Simulation summary

Calculations on the (10-11) surface plane of TlCuTe in P-6m2 with r²SCAN+rVV10 yield a surface energy per unit area of 0.5 J/m².